When ordered GaSe0.75S0.25 (space group R3m) is calculated with HSE06 hybrid DFT, the calculated smallest direct gap is 1.83 eV.
We ran r2SCAN meta-GGA on a (11-20)-oriented surface of NbWMo (space group P3m1) (slab thickness = 4.5 Å) and found that its density of states within about 0.2 eV of the Fermi energy is 1.040 states/eV per atom.
We ran PBE+D3(BJ) on a 2D slab of α-SnO (space group P4/nmm) (5 ML) and found that its cleavage energy Ecl is 0.58 J/m2.
We ran r2SCAN meta-GGA on CoRuSe4 (space group P21/c) and found that its mean atomic volume is 17.5 A^3/atom.